Calculated properties

When RbIBr4 (#15) is calculated with DFT-r2SCAN, the r2SCAN gap without the coupling is 2.14 eV.
When La2YCo2B2N3 (I4/mmm) is calculated with DFT-r2SCAN, the resistivity times mean free path along worst axis is 52.9 ×10⁻¹⁶ Ω m².
We ran DFT-r2SCAN on YMg2GaGe2 (Pmc21) and found that its colour CIELAB (L*) is 80, its colour CIELAB (a*) is 0.00, its colour CIELAB (b*) is -2 and its colour CIELAB (C*) is 2.
We ran DFT-r2SCAN on ZrNbC2 (R-3m) and found that its states at the Fermi level is 0.31 per eV per atom.
When Bi2Au4O5 (#52) is calculated with DFT-HSE06, the calculated band gap is 1.84 eV.
We ran DFT-r2SCAN on LaSiN2H (Pca21) (temperature: 300) and found that its lattice thermal conductivity in its best direction at 300 K by the Boltzmann equation in r2SCAN is 19.72 W/(m K), its mean lattice thermal conductivity with one isotope of each element at 300 K by the Boltzmann equation in r2SCAN is 15.63 W/(m K), its share of the heat-carrying phonons' scattering that is by four-phonon collisions at 300 K by the Boltzmann equation in r2SCAN is 4.1 %, its free path beyond which half of the heat is carried at 300 K by the Boltzmann equation in r2SCAN is 90.8 nm, its lattice thermal conductivity along a at 300 K by the Boltzmann equation in r2SCAN is 16.39 W/(m K) and its lattice thermal conductivity along b at 300 K by the Boltzmann equation in r2SCAN is 10.46 W/(m K).
When a self-trapped hole (STH) in Ag2InAlSe4 (#82) is calculated with r2SCAN+rVV10 (remark: no self-trapped carrier was found), the trapping energy is 0.00 eV.
When InAl4As4Sb (R3m) is calculated with DFT (LDA), the lowest optical phonon at the zone centre (negative if imaginary) is 36.94 cm⁻¹.